According to r²SCAN, ordered In0.5Ga0.5 (space group P21/m) has a cell volume V (4 atoms) of 89.84 Å³ and a volume per atom of 22.46 Å³.